r²SCAN run on Sc4TiAs5 [#87] finished: 11 component of the elastic stiffness tensor in Voigt notation = 206 GPa, 12 component of the elastic stiffness tensor in Voigt notation = 51.8 GPa, 13 component of the elastic stiffness tensor in Voigt notation = 36.1 GPa, 33 component of the elastic stiffness tensor in Voigt notation = 221 GPa, 44 component of the elastic stiffness tensor in Voigt notation = 50.1 GPa, 66 component of the elastic stiffness tensor in Voigt notation = 65.4 GPa
r2SCAN+rVV10 with HSE06 band edges run on TmIn3 (111) on top of cubic ZrO2 (111) (remark: this method failed a lab check: a barrier's change between two metals on one substrate; 4f levels left out) finished: n-type barrier height = 1.30 eV, p-type barrier height = 3.69 eV
r²SCAN run on Ba2MgZn7 [#115] finished: nearest-neighbour Zn–Zn distance = 2.59 Å, nearest-neighbour Mg–Zn distance = 2.73 Å, nearest-neighbour Ba–Zn distance = 3.46 Å
HSE06 run on SiTe2 [#194] (remark: doubtful: it includes the strain energy of another functional's geometry) finished: relative energy (octahedral 1T polymorph taken as zero) = 272.8 meV/atom
r2SCAN with HSE06 band edges run on CaSc2O4 [#227], La dopant on a Ca site, in the growth regime where the defect forms most readily (remark: further charges may be stable) finished: E_form (EF at midgap) = -1.46 eV
HSE06 run on Sr2EuTe3 [#164] finished: computed energy gap = 1.59 eV
r2SCAN with spin–orbit coupling run on laffittite (AgHgAsS3), holes finished: thermopower S with 1e+18 carriers/cm³ at 300 K = 602 μV/K, thermopower S with 1e+19 carriers/cm³ at 300 K = 405 μV/K, thermopower S with 1e+20 carriers/cm³ at 300 K = 222 μV/K, thermopower S with 1e+21 carriers/cm³ at 300 K = 86 μV/K
r²SCAN run on BaSrPd4Si2 [#187] finished: lightness in the CIE L*a*b* color space = 76, a* = 10, b* = 8, colour coordinate C* (CIELAB) = 13
HSE06 with spin–orbit coupling run on BaV2O6 [#21], electrons finished: thermopower S with 1e+18 carriers/cm³ at 300 K = -671 μV/K, thermopower S with 1e+19 carriers/cm³ at 300 K = -474 μV/K, thermopower S with 1e+20 carriers/cm³ at 300 K = -282 μV/K, thermopower S with 1e+21 carriers/cm³ at 300 K = -119 μV/K
PBEsol run on MoCo3Si4 [R3] finished: heat of formation = -0.52 eV atom⁻¹
r2SCAN+rVV10 shifted to the HSE06 gap run on NaBaLaBr6 [#163] finished: RI (long-wavelength limit) = 1.73, ε∞ = 3.01, refractive index at 589 nm = 1.76, long-wavelength Δn = 0.011, birefringence at 589 nm = 0.012, Vd = 34
r²SCAN run on Ca2Pd4AgSb3 [P-4m2] (remark: doubtful) finished: electronic DOS in a window of about ±0.2 eV centered on the Fermi energy = 0.397 states/eV per atom